Calculations on the In(101)/ZnSe(110) interface with r²SCAN+rVV10 with HSE06 band edges (remark: this method failed a lab check: a barrier's change between two metals on one substrate) yield an electron Schottky barrier of 0.987 eV and a hole Schottky barrier of 1.35 eV. Measurements on In on ZnSe find a Schottky barrier for electrons of 0.91 eV (300 K).
With r²SCAN+rVV10, we obtain for amorphous Al52Hf24Zr16Ti8 oxide (remark: a learned potential made the glass; this method failed its lab check; its conductivities tend to be low) a thermal conductivity at 600 K from Allen-Feldman theory of 1.18 W/(m·K).
With r²SCAN+U, we obtain for CsNiAsO4 (space group #148) a Neel temperature of 13 K, a T_ord (mean field) of 29 K, a Weiss temperature of -8.0 K, a magnon energy bandwidth of 9.7 meV and a largest spin-wave velocity of 3.9 km/s.
With r²SCAN+rVV10 shifted to the HSE06 gap, we obtain for C16H12N2O5 (space group P-1) a long-wavelength limit of the optical refractive index n_∞ of 1.82, an ε_inf of 3.31, a n at 589 nm of 1.92, a long-wavelength Δn of 0.234, a birefringence at a wavelength of 589 nm of 0.261 and an energy at which direct absorption first reaches 1 per micrometre of 2.20 eV.
Calculations on a neutral germanium monovacancy (site 5 of 10) in SnGe10Si (space group #8) (cell size N_atoms = 36) with GFN1-xTB (tight binding) yield a theoretical E_gap (HOMO-LUMO) of 0.000 eV.
Calculations on an oxygen monovacancy in Sr2Ge3O8 (space group #12) (Wyckoff 8j, x = 0.09, y = 0.22, z = 0.88) with HSE06 hybrid DFT (remark: further charges may be stable) yield a (2+/0) charge transition level above the VBM of 2.80 eV and a (2+/0) charge transition level below the CBM of 1.86 eV.
With HSE06 hybrid DFT, we obtain for O migration by the vacancy mechanism in TiO2 (rutile, charge +2) (remark: not checked against measurements) a barrier height for a single migration step of 2.54 Å (shortest jump length) of 0.59 eV.
With DFT (PBEsol), we obtain for RbCuSe (space group P63/mmc) an extinction coefficient k at 193 nm of 1.524.
Calculations on ordered HgSe0.75S0.25 (space group #31) with r²SCAN+rVV10 yield an average QTAIM atomic volume of Hg of 26.7 Å^3, an average QTAIM atomic volume of Se of 30.6 Å^3 and an average QTAIM atomic volume of S of 26.4 Å^3.
Calculations on substitutional zirconium on the yttrium site in Ba2Y(CO3)2F3 (space group #60) with r²SCAN with HSE06 band edges yield an unpaired electron count at charge +1 of 0.00, an unpaired electron count at charge 0 of 1, an unpaired electron count at charge -1 of 0.00 and an unpaired electron count at charge -3 of 0.00.
With r²SCAN+rVV10, we obtain for Hg3Ga4I4 (space group #12) an I 5p-band center vs. E_F (occupied states) of -3.44 eV.
With r²SCAN+rVV10, we obtain for Si–Ge–W–Ti–O glass (12.3 at.% Si, 8.6 at.% Ge, 7.4 at.% W, 2.5 at.% Ti and 69.1 at.% O) (remark: a learned potential made the glass) a high-frequency dielectric constant of 2.68 and a static dielectric constant of 6.33.
Calculations on Fe5Co2Al7 (space group C2/m) with r2SCAN meta-GGA yield a ρ_calc of 5.70 g/cm^3, an E_compound − E_competing phases of 32 meV/atom, an atomisation energy per atom of 4.43 eV atom⁻¹ and a density of states at the Fermi energy of 0.21 per eV per atom.
With r2SCAN meta-GGA, we obtain for K4CuGe2O7 (space group #2) a distance to the convex hull of 38 meV/atom, an atomisation energy per atom of 4.22 eV atom⁻¹ and a ρ_calc of 3.18 g/cm^3.
Calculations on SnTe(111) grown on K2O(111) with r²SCAN+rVV10 yield a W_sep of 0.95 J/m², a shortest film–substrate distance of 2.06 Å and an interface dipole of 3.36 eV.
Calculations on KLi2UCl6 (space group C2/c) with r²SCAN+U yield an average Bader charge of K of 0.87 e, an average Bader charge of Li of 0.91 e, an average Bader charge of U of 2.14 e and an average Bader charge of Cl of -0.80 e.
With r2SCAN meta-GGA, we obtain for YCoC2 (space group #63) an absorptive part of the interband relative permittivity at 0.5 eV of 34, an absorptive part of the interband relative permittivity at 0.75 eV of 26, an absorptive part of the interband relative permittivity at 1 eV of 26, an absorptive part of the interband relative permittivity at 1.25 eV of 22, an absorptive part of the interband relative permittivity at 1.5 eV of 20 and an absorptive part of the interband relative permittivity at 2 eV of 17.
Calculations on AgSnSe2 (space group #166) with r²SCAN+rVV10 yield a G of 30 GPa and a Young's modulus (Y) of 78 GPa.
Calculations on TiO(IO3)2 (space group #36) with r²SCAN+rVV10 and r²SCAN yield a Raman shift Δν̃ of the most intense peak of 784 cm⁻¹, a percentage of the total Raman spectral area in the strongest line of 16, a Raman scattering efficiency of the most intense mode of 1900 ×10⁻⁹ per cm per sr, a summed Raman efficiency ΣS_i (all peaks) of 12000 ×10⁻⁹ per cm per sr and an average electronic dielectric constant of 4.58.
With DFT (PBEsol), we obtain for Cs2NaNbSe4 (space group #121) a theoretical minimum vertical band gap of 1.731 eV.
Calculations on SrZrF6 (space group #225) with HSE06+BSE yield an E_b (lowest direct exciton) of 3.903 eV, a lowest optically allowed excitonic transition energy of 6.111 eV and a RI at 589 nm (incl. excitons) of 1.443.
Calculations on Cu2ZnSiS4(010) on top of PbS(111) with r²SCAN+rVV10 with HSE06 band edges yield a valence band offset E_v(Cu2ZnSiS4) − E_v(PbS) of -1.66 eV.
With MACE-MPA-0 (machine-learned potential), we obtain for Ru2Ga3 (space group #139) (uniaxial [100] strain of +1.5%) (remark: without LO-TO splitting) a highest-frequency Γ mode without LO–TO splitting of 212 cm⁻¹.
Calculations on Sr3SiO(100) grown on GeS(001) with r²SCAN+rVV10 yield a W_sep of 1.27 J/m² and a shortest film–substrate distance of 2.21 Å.